r2SCAN+rVV10 gives Imm2 Cu2SnTe3(010) on P212121 BaSiO3(001) (remark: this method failed a lab check: work of separation) an ideal work of separation (W_sep) of 0.354 J/m².
r2SCAN+rVV10 predicts that P4/nmm CaHI(001) on P-3m1 CaMg2Sb2(0001) has an ideal work of separation (W_sep) of 0.261 J/m², a minimum interfacial distance of 3.15 angstrom and an interface dipole of -0.584 eV.